Calculated properties

Calculations on TiFe2Ni [P4/mmm] with r²SCAN yield a colour CIELAB (L*) of 82, a colour CIELAB (a*) of -2, a colour CIELAB (b*) of 3 and a colour CIELAB (C*) of 4.

With r²SCAN, we obtain for La2AuZn3 [Fmmm] a colour CIELAB (L*) of 84, a colour CIELAB (a*) of -3, a colour CIELAB (b*) of 10 and a colour CIELAB (C*) of 10.

Calculations on Sr3Pd4Bi4 [Immm] with r2SCAN+rVV10 yield a colour CIELAB (L*) of 71, a colour CIELAB (a*) of 3, a colour CIELAB (b*) of 8 and a colour CIELAB (C*) of 8.

With r²SCAN, we obtain for Ti4SiN2 [Cmcm] a colour CIELAB (L*) of 77, a colour CIELAB (a*) of 1, a colour CIELAB (b*) of 8 and a colour CIELAB (C*) of 8.

Calculations on CaLa2Pd4Ga2 [C2/m] with r²SCAN yield a colour CIELAB (L*) of 77, a colour CIELAB (a*) of 2, a colour CIELAB (b*) of 8 and a colour CIELAB (C*) of 8.

With r²SCAN, we obtain for Ag2Ga5Al5 [C2/m] a colour CIELAB (L*) of 95, a colour CIELAB (a*) of 0.00, a colour CIELAB (b*) of 0.00 and a colour CIELAB (C*) of 0.00.

Calculations on WTeS [F-43m] with r²SCAN yield a colour CIELAB (L*) of 62, a colour CIELAB (a*) of -7, a colour CIELAB (b*) of 0.00 and a colour CIELAB (C*) of 7.

Calculations on B2 HoZn with r²SCAN yield a colour CIELAB (L*) of 76, a colour CIELAB (a*) of 0.00, a colour CIELAB (b*) of 2 and a colour CIELAB (C*) of 2.

Calculations on Ag2PbPdBr8 [P2/m] with r2SCAN+rVV10 yield a colour CIELAB (L*) of 56, a colour CIELAB (a*) of 7, a colour CIELAB (b*) of 24 and a colour CIELAB (C*) of 25.

With r²SCAN, we obtain for NiAl8 [I4/mmm] a colour CIELAB (L*) of 90, a colour CIELAB (a*) of 1, a colour CIELAB (b*) of 1 and a colour CIELAB (C*) of 1.

With r2SCAN+rVV10, we obtain for La6Ga2NF [Fm-3m] a colour CIELAB (L*) of 82, a colour CIELAB (a*) of 2, a colour CIELAB (b*) of 2 and a colour CIELAB (C*) of 3.

Calculations on YPdZnGe2 [I-4m2] with r²SCAN yield a colour CIELAB (L*) of 75, a colour CIELAB (a*) of 5, a colour CIELAB (b*) of -1 and a colour CIELAB (C*) of 5.

With r²SCAN, we obtain for Sc5RuAl4 [P4/mmm] a colour CIELAB (L*) of 80, a colour CIELAB (a*) of 0.00, a colour CIELAB (b*) of 4 and a colour CIELAB (C*) of 5.

With r²SCAN, we obtain for Sr2Pd3GeSb4 [P-4m2] a colour CIELAB (L*) of 73, a colour CIELAB (a*) of 2, a colour CIELAB (b*) of 0.00 and a colour CIELAB (C*) of 2.

With r²SCAN, we obtain for Au4GaAl [P21/c] a colour CIELAB (L*) of 85, a colour CIELAB (a*) of 1, a colour CIELAB (b*) of 0.00 and a colour CIELAB (C*) of 1.

Calculations on BaNi2Zn [R-3m] with r²SCAN yield a colour CIELAB (L*) of 77, a colour CIELAB (a*) of 2, a colour CIELAB (b*) of -3 and a colour CIELAB (C*) of 3.